We ran r²SCAN, for the best-conducting or the mean polarisation on hafnium phosphide [#194] (wavelength: 633, thickness: 10) (remark: above a zero of ε1 at 1.01 eV that is too damped to count) and found that its energy of the lowest-lying plasmon mode for the most conducting or the mean polarization is 20.04 eV.